First-principles data

Calculations on LaTiAsO₂ in Cmcm (calculated at 600 K) with r2SCAN meta-GGA (remark: metallic, and in good metals electrons carry most of the heat; the lattice part leaves out scattering by electrons, so may be too high) yield a lattice thermal conductivity of 3.4 W/(m·K), a lattice thermal conductivity κ_pure of isotopically pure material of 3.4 W/(m·K), a lattice thermal conductivity including grain-boundary scattering (100 nm grains) of 2.7 W/(m·K), a lattice thermal diffusivity αL of 1.4 mm²/s, a heat capacity at constant volume (Cv) of 2.51 MJ/(m³ K) and a heat-capacity-weighted phonon–phonon linewidth in per cent of frequency of 4.0.

With r2SCAN meta-GGA, we obtain for Nb₁₂Al₅SiC₆ in P6̄2m a magnetic moment per atom of 0.00 Bohr magnetons per atom.

With MACE-MPA-0 (machine-learned potential), we obtain for ordered Mg₀.₅Zn₁.₅CuO₃ in P31m a ΔHf of -1.39 eV atom⁻¹.

With r2SCAN meta-GGA, we obtain for ZnAlBS4 in I-4 a conduction-band effective mass of 0.52 m_0.

Calculations on Na₂UTiTe₄ in P2/m with r2SCAN+rVV10 yield a cohesive energy of the solid of 3.95 eV atom⁻¹, a crystal density of 5.91 g/cm³ and a spin-orbit-corrected formation energy per atom of -1.045 eV atom⁻¹.

In the lab, Ag3Sn (Cu3Ti type (oP8), Pmmn) shows a resistivity of 12.5 μΩ cm. Calculations on Ag3Sn in P63/mmc with r2SCAN meta-GGA yield an electron-phonon resistivity at 300 K of 10.6 micro-ohm cm.

Calculations on Ba₂CaBi₂ in Cmc2₁ with r2SCAN+rVV10 yield a modulus of rigidity (G) of 13.4 GPa, an E-modulus of 34.3 GPa, a Poisson ratio (ν) of 0.28, a crystal density of 5.61 g/cm³, a bulk modulus under hydrostatic loading of 24.4 GPa and an A^U of 1.2.

With r2SCAN+rVV10, we obtain for PrHAt₂ in R3m a ΔHf of -1.25 eV atom⁻¹.

Calculations on SrV₂O₄ in Pmmn with r2SCAN+U yield a me*[100] of 6.0 m_0, an electron effective mass along [001] of 6.7 m_0 and a me*[010] of 32 m_0.

Calculations on Sr₂CaPd in Pnma with r2SCAN meta-GGA yield a ρλ along the worst axis of 50.2 ×10⁻¹⁶ Ω m².

Calculations on VO2 in Cc with r2SCAN+U yield a conduction-band effective mass of 2.00 m_0.

Calculations on H in an interstitial position (Hᵢ) in AgBSe₂ in I4̄2d (Δμ at the growth limit of lowest defect ΔHf) with r2SCAN with HSE06 band edges yield a defect formation energy ΔHD,q (q = +1, EF = EV) of 0.98 eV, a defect formation energy ΔHD,q (q = 0, EF = EV) of 2.06 eV and a defect formation energy ΔHD,q (q = -1, EF = EV) of 2.31 eV.

Calculations on Ca₂Pd₄Ga₃ in Cmce with r2SCAN meta-GGA yield a minimum palladium–gallium bond distance d_min of 2.54 Å and a minimum calcium–palladium bond distance d_min of 2.98 Å.

Calculations on BaMg₃(P₂O₇)₂ in P2₁/c with r2SCAN meta-GGA yield a root mean square displacement (RMSD) of P along the crystallographic a axis at 298 K of 0.065 Å, a √⟨u_b²⟩ of P at 298 K of 0.071 Å, an rms displacement of P along c at 298 K of 0.062 Å, a root mean square displacement (RMSD) of O along the crystallographic a axis at 298 K of 0.085 Å, a √⟨u_b²⟩ of O at 298 K of 0.089 Å and an rms displacement of O along c at 298 K of 0.084 Å.

Calculations on Tb₃Co₂Ge₄ in C2/m with r2SCAN meta-GGA yield a ⟨V_Bader⟩(Tb) of 17.2 Å3, a ⟨V_Bader⟩(Co) of 14.6 Å3 and a ⟨V_Bader⟩(Ge) of 22.2 Å3.

With r2SCAN+rVV10, we obtain for DyPaPo₄ in Imm2 (remark: 4f levels left out) a calculated band gap Eg of 0.00 eV.